According to r2SCAN+rVV10, C12H13NO3 (space group P2_1, No. 4) has an E above hull of 158 meV/atom, a cohesive energy Ec of 4.97 eV/atom and a theoretical density of 1.44 g/cm3.
At the r2SCAN+rVV10 level, MoO2(HPO4)·H2O (space group P2_1/m, No. 11) shows an E above hull of 0.0 meV/atom, a cohesive energy Ec of 4.84 eV/atom and a theoretical density of 2.92 g/cm3.
According to r2SCAN+rVV10, Fr3TcO4 (space group Pmn2_1, No. 31) has an electron effective mass along a of 0.45 m0, a me* along b of 0.47 m0 and a conduction-band effective mass along c of 0.53 m0.
According to HSE06 + SOC, p-type transport in rock-salt strontium telluride (space group Fm-3m, No. 225) has a thermoelectric power at 300 K and a carrier density of 1e+18 cm⁻³ of 457 uV/K, a thermoelectric power at 300 K and a carrier density of 1e+19 cm⁻³ of 263 uV/K, a thermoelectric power at 300 K and a carrier density of 1e+20 cm⁻³ of 99 uV/K and a thermoelectric power at 300 K and a carrier density of 1e+21 cm⁻³ of 27 uV/K.
According to r2SCAN and r2SCAN+rVV10, Ba2InAsS5 (space group Cmc21) has a na of 2.833, a nb of 2.402 and a refractive index nc (E ∥ c) of 2.447.
According to HSE06, YCuSe2 (space group P2_1/c, No. 14) has a computed bandgap energy of 1.79 eV.
At the HSE06 level, HgTcF6 (space group C2/m, No. 12) shows a computed band gap energy Eg of the free-standing monolayer of 3.59 eV.
According to r²SCAN, NbGe2 on Ga2AsSb(110) has an interface energy of 0.91 J m⁻².
At the r2SCAN+rVV10 level, C14H28Co3N6O20P4 (space group P-1, No. 2) shows a C 2p orbital occupancy per atom of 2.5, a normalized first moment of the occupied C 2p projected density of states about the VBM of -6.94 eV, a P 3p orbital occupancy per atom of 1.2, a normalized first moment of the occupied P 3p projected density of states about the VBM of -6.79 eV, an O 2p orbital occupancy per atom of 4.9 and a normalized first moment of the occupied O 2p projected density of states about the VBM of -4.95 eV.
According to r2SCAN+rVV10, W2C(010) deposited on CaSb2O6(11-20), coincidence cell 2 has a minimum interfacial distance of 1.82 Å and a potential step due to the interface dipole of 0.0151 eV.
At the r²SCAN level, BiRuO4 (space group Pc, No. 7) (calculated at 300 K) shows a cubic-to-harmonic force ratio in percent at classical thermal displacements of 15, a four-phonon share of heat-carrying phonon scattering in per cent of 7 and a Wigner coherence term as a percentage of total κL of 16.
At the r²SCAN level, Hf3Cu2Au (space group P4mm, No. 99) shows an average Bader volume per Hf atom of 16.5 Å3, an average Bader volume per Cu atom of 16.9 Å3 and an average Bader volume per Au atom of 21.5 Å3.